Crystal  Theory  Remark  Result
a-Ba–O–Bi–Si (2.8 at.% Ba, 62 at.% O, 22.6 at.% Bi and 12.6 at.% Si)  r2SCAN+rVV10  a learned potential made the glass  mean Born charge (Ba) 2.82 e; mean Born charge (Bi) 3.82 e; mean Born charge (O) -2.21 e; mean Born charge (Si) 3.39 e
a-Sn–Zn–Ge–O (19.1 at.% Sn, 10.3 at.% Zn, 7.4 at.% Ge and 63.2 at.% O)  r2SCAN+rVV10  a learned potential made the glass  mean Born charge (Ge) 3.60 e; mean Born charge (O) -1.99 e; mean Born charge (Sn) 4.03 e; mean Born charge (Zn) 2.22 e
a-Al–Si–B–Zr–O (18 at.% Al, 9 at.% Si, 7.1 at.% B, 3.4 at.% Zr and 62.5 at.% O)  r2SCAN+rVV10  a learned potential made the glass  mean Born charge (Al) 2.78 e; mean Born charge (B) 2.24 e; mean Born charge (O) -1.75 e; mean Born charge (Si) 3.22 e; mean Born charge (Zr) 4.29 e
a-Si–Al–O–N (23.1 at.% Si, 14.2 at.% Al, 53.3 at.% O and 9.4 at.% N)  r2SCAN+rVV10  a learned potential made the glass; the cells have voids  mean Born charge (Al) 2.76 e; mean Born charge (N) -2.06 e; mean Born charge (O) -1.75 e; mean Born charge (Si) 3.21 e
a-La–Te–O (9.4 at.% La, 25.5 at.% Te and 65.1 at.% O)  r2SCAN+rVV10  a learned potential made the glass  mean Born charge (La) 4.37 e; mean Born charge (O) -2.14 e; mean Born charge (Te) 3.85 e
a-SiN:H (55 at.% Si, 8 at.% N and 37 at.% H, mass density 2.264 g cm⁻³)  r2SCAN+rVV10  a learned potential made the glass  mean Born charge (H) -0.57 e; mean Born charge (N) -3.04 e; mean Born charge (Si) 0.83 e
a-Sn–In–Al–Ga–O (14.8 at.% Sn, 10.4 at.% In, 9.3 at.% Al, 2.6 at.% Ga and 63 at.% O)  r2SCAN+rVV10  a learned potential made the glass  mean Born charge (Al) 2.91 e; mean Born charge (Ga) 2.99 e; mean Born charge (In) 3.33 e; mean Born charge (O) -2.04 e; mean Born charge (Sn) 4.01 e
a-Sn–Ga–Hf–O (17.9 at.% Sn, 10.5 at.% Ga, 6.7 at.% Hf and 64.9 at.% O)  r2SCAN+rVV10  a learned potential made the glass  mean Born charge (Ga) 3.11 e; mean Born charge (Hf) 4.86 e; mean Born charge (O) -2.14 e; mean Born charge (Sn) 4.11 e